Computed values

r²SCAN gives Hf$_{6}$AlSn$_{2}$ [P$\bar{6}$2m] an atomic volume of 21.5 Å^3/atom.
r2SCAN+rVV10 with HSE06 band edges gives magnesium substituting for scandium in ScInS$_{3}$ [Cmc2$_{1}$] a ZPL energy for electron capture by the 0 charge state of 2.43 eV, a d$_{FC}$ (electron capture, initial charge state 0) of 0.45 eV, an average phonon energy for electron capture in charge state 0 of 28 meV, a lower bound on the Huang–Rhys factor S for electron capture in charge state 0 of 16.1, a classical nonradiative multiphonon (NMP) barrier for electron capture in charge state 0 of 2.17 eV and a peak photon energy emitted if electron capture by the 0 charge state is radiative of 1.98 eV.
PET-OMAD-S (machine-learned potential) predicts that Ag$_{12}$CuIn$_{3}$ [P4/mmm] has an atomic volume of 17.1 Å^3/atom.
r²SCAN gives TaMoIr$_{10}$ [C2/m] a softest optical mode frequency at q = 0 (negative if unstable) of 95.58 cm⁻¹.
r²SCAN predicts that Cu$_{3}$ZnF$_{8}$ [P1] has a shear modulus of 17.2 GPa, an E of 45.7 GPa, a Poisson coefficient of 0.33, a theoretical density of 4.60 g/cm³, a modulus of hydrostatic compression of 32.7 GPa and an A$_{U}$ of 4.7.
r2SCAN+rVV10 predicts that C11H11NOS2 [P-1] has a hole mass along an axis tilted 3° from [1$\bar{1}$0] of 4.7 m_e, a hole mass along an axis tilted 14° from [110] of 7.5 m_e and a m* of holes at 3° from the normal to (001) of 40 m_e.
r²SCAN gives Mg3In4Sn4 [C2/m] a Fermi-level density of states of 0.38 per eV per atom.
r²SCAN gives the (100) surface of CaLaPtCu [Amm2] (outermost layer CaPt, subsurface LaCu) a work function of 2.97 eV.
r2SCAN+rVV10 gives Pmmm KAuO2(011) on F-43m ZnTe(110), fit 2 a W$_{sep}$ of 0.321 J/m^2, a shortest distance across the interface of 2.10 Å and a dipole potential step across the interface of -0.590 eV.
r2SCAN+rVV10 shifted to the HSE06 gap predicts that C$_{4}$H$_{8}$N$_{12}$O$_{6}$ [P2$_{1}$/c] has a photon energy hν at the 1 per micron onset of direct absorption of 3.16 eV, a theoretical onset energy in excess of the band gap E$_{g}$ of 0.00 eV, a photon energy hν at the 10 per micron onset of direct absorption of 3.32 eV, a direct optical absorption coefficient α at λ = 589 nm of 0.00 per μm and an ideal solar cell efficiency for a 0.5 μm thick absorber with direct absorption only of 3.1 %.
r2SCAN+U predicts that CoAlO$_{3}$ [R$\bar{3}$] (at 600 K) has a cubic-to-harmonic force ratio in percent at classical thermal displacements of 16, a percentage contribution of four-phonon processes to the scattering of heat-carrying phonons of 4 and a percentage of lattice thermal conductivity from wave-like tunnelling of 3.
r2SCAN, under hydrostatic pressure gives Sr$_{2}$ZnMoO$_{6}$ [I4/m] a hydrostatic bulk modulus of 148.9 GPa.
HSE predicts that Ti$_{6}$Nb$_{4}$CoPd [I4/mmm] (+0.5% biaxial strain in the (110) plane) has a theoretical E$_{gap}$ of 0.00 eV.
rVV10 predicts that carbon disulfide (CS$_{2}$) [Cmce] (at 1.5 GPa) has a softest optical mode frequency at q = 0 (negative if unstable) of 55.39 cm⁻¹.
r2SCAN+rVV10 predicts that CsBeSbTe3 [P21/m] has a theoretical lowest direct energy gap with spin–orbit effects of 1.30 eV.
r²SCAN gives the (101) surface of ZrIn$_{3}$ [I4/mmm] (outermost layer In, subsurface In and Zr and, on the other side, outermost layer In, subsurface Zr) a mean surface energy γ of 1.19 J/m^2 and an average tensile surface stress (τ$_{11}$ + τ$_{22}$)/2 of 1.2 N/m.
r²SCAN gives Rb$_{3}$LiTl$_{2}$F$_{9}$ [P$\bar{3}$m1] a ⟨V$_{Bader}$⟩(Rb) of 25.1 Å^3, a ⟨V$_{Bader}$⟩(Li) of 3.2 Å^3, a ⟨V$_{Bader}$⟩(Tl) of 16.5 Å^3 and a ⟨V$_{Bader}$⟩(F) of 15.6 Å^3.
r²SCAN predicts that BaCuAgGe$_{2}$ [I$\bar{4}$m2] has a Drude plasma frequency of 5.31 eV, an rms Fermi velocity ⟨v_F²⟩^(1/2) of 8.01 ×10⁵ m/s, a λ × ρ$_{0}$ of 14.3 ×10⁻¹⁶ Ω m², a minimum unscreened plasma frequency of 4.78 eV, a highest plasma frequency ω$_{p}$ in any direction of 6.25 eV and a product of resistivity and electron mean free path along the most favourable axis of 11.4 ×10⁻¹⁶ Ω m².
r²SCAN predicts that Mg$_{3}$Ni$_{2}$ [R$\bar{3}$] has a principal EFG component V$_{zz}$ at the Ni site of -1.30 ×10²¹ V/m², an asymmetry parameter of the electric field gradient at Ni of 0.37, a modulus of the nickel nuclear quadrupole coupling e²Qq/h of 5.11 MHz and a Ni NQR frequency ν$_{NQR}$ (highest line) of 2.61 MHz.
r²SCAN gives Lu15YO24 [C2] a principal EFG component V$_{zz}$ at the Y site of -6.88 ×10²¹ V/m² and an asymmetry parameter of the electric field gradient at Y of 0.53.
r2SCAN+U predicts that a random alloy of GdTi0.5Al0.5O3 [Pnma] has an alloy mixing energy E$_{mix}$ of 18.9 meV atom⁻¹, an alloy interaction parameter of 0.378 eV per shared site, a net spin magnetic moment per atom of 1.30 μB per atom, a theoretical density of 7.21 g/cm³ and a volume expansion relative to Vegard's rule of 0.7 %.
r2SCAN+U and HSE06 predicts that Sr$_{3}$CaMn$_{2}$O$_{8}$ [P4mm] (remark: signs depend on the cell's orientation) has a piezoelectric strain constant d15 of 4.1 pC/N, a piezoelectric strain constant d31 of 0.1 pC/N and a piezoelectric strain constant d33 of -1.0 pC/N.
r2SCAN-L gives HfNbC [Fmmm] an average DOS within approximately ±0.2 eV of the Fermi level of 0.482 states/eV per atom.
HSE predicts that Li$_{3}$OsCl$_{8}$ [C222] has a theoretical smallest valence-to-conduction band separation at the same k-point of 1.48 eV.
HSE gives RbFeSe$_{2}$ [C2/c] a net magnetic moment μ of 0.00 μB per atom.
r²SCAN gives Ca$_{2}$Ga$_{2}$O$_{5}$ [Ima2] a largest component of the Pockels tensor of 2.25 pm/V, a maximum electro-optic figure of merit n³r of 15.2 pm/V and a largest n³r divided by the dielectric constant along the field of 0.89 pm/V.
r2SCAN+rVV10 gives Tl$_{2}$InP$_{2}$S$_{7}$ [C2/m] an E$_{hull}$ of 0.0 meV atom⁻¹, a cohesive energy of 3.51 eV atom⁻¹, a theoretical density of 4.53 g/cm³ and a formation energy per atom including spin-orbit coupling of -0.485 eV atom⁻¹.
r²SCAN predicts that MnRh$_{2}$Al$_{8}$ [Immm] has a principal EFG component V$_{zz}$ at the Mn site of 1.81 ×10²¹ V/m², an asymmetry parameter of the electric field gradient at Mn of 0.15, a modulus of the manganese nuclear quadrupole coupling e²Qq/h of 14.4 MHz, a Mn NQR frequency ν$_{NQR}$ (highest line) of 4.30 MHz, a principal EFG component V$_{zz}$ at the Rh site of -5.18 ×10²¹ V/m² and an asymmetry parameter of the electric field gradient at Rh of 0.58.
GGA-PBEsol predicts that CdZn$_{2}$SSe$_{2}$ [Cm] has a softest optical mode frequency at q = 0 (negative if unstable) of 51.05 cm⁻¹.
r2SCAN+rVV10 shifted to the HSE06 gap gives Ba$_{3}$Zr$_{2}$S$_{7}$ [I4/mmm] a static refractive index n(0) of 2.63, an electronic dielectric constant of 6.92, a real part of the complex refractive index at 589 nm of 3.07, a birefringence in the long-wavelength limit of 0.013, a Δn(589 nm) of 0.075 and a photon energy hν at the 1 per micron onset of direct absorption of 1.65 eV.
r2SCAN+U predicts that a random substitutional alloy of Ti$_{2}$V$_{2}$O$_{7}$ [P1] has an average Ti–O nearest-neighbor distance of 1.99 Å and an average V–O nearest-neighbor distance of 2.02 Å.
r2SCAN+rVV10 predicts that CaPdPO$_{6}$ [P312] has an atomic volume of 11.3 Å^3/atom.